ordered Hf0.5Ti0.5N (P-6m2, no. 187) was studied in PBEsol, where its unit cell volume (4 atoms) equals 41.52 Å³.

WRuIrRh (Pmmm, no. 47) was studied in LDA, where its unit cell volume equals 55.13 Å³, its number of atoms in the cell equals 4 and its volume per atom equals 13.78 Å³.

RbCdSb (P63/mmc) was studied in PBEsol+D3(BJ), where its unit cell volume equals 200.6 Å³ and its number of atoms in the cell equals 6.

ScZn3B (Pm-3m, no. 221) was studied in r²SCAN (remark: doubtful), where its unit cell volume (Z = 1) equals 73.11 Å³.

KBa2AgBr6 (R3, no. 146) was studied in PBEsol, where its unit cell volume (hexagonal axes, 30 atoms) equals 1100 Å³ and its volume per atom equals 36.68 Å³.

RbTaB2O6 (Ima2, no. 46) was studied in r²SCAN, where its unit cell volume equals 563.6 Å³, its number of atoms in the cell equals 40 and its volume per atom equals 14.09 Å³.

Within PET-OMat-S (machine-learned potential), CaRh3Sn2 (P6mm, no. 183) is found to have a unit cell volume of 123.0 Å³, a number of formula units Z of 1 and a volume per atom of 20.51 Å³.

Pb4MgS5 (I4, no. 79) was studied in PET-OMAD-S (machine-learned potential), where its unit cell volume equals 485.9 Å³ and its number of atoms in the cell equals 20.